DFT results

monoclinic Ga4In2S3Se2Te (No. 8) | rev-vdW-DF2 (remark: doubtful: it includes the strain energy of another functional's geometry) | excess enthalpy over a mechanical mixture of Cm InGa2Te2Se and Cm InGa2S2Se: 5.066 meV per atom